| compound | space group | case | theory | smallest HSE06 direct gap between the first and second conduction bands near the band edge (up to 5 eV) [eV] | minimum effective mass of holes over all directions at the HSE06 level [mₑ] | largest principal hole effective mass (HSE06) [mₑ] | assured m*_DOS,h (HSE06) [mₑ] | hole Fermi surface complexity factor (HSE06) | assured HSE06 complexity factor for holes |
|---|---|---|---|---|---|---|---|---|---|
| As2BaCd2 | I4/mmm | carriers: both | HSE | 0.89 | 0.06 | 0.92 | 0.32 | 3.2 | 3.2 |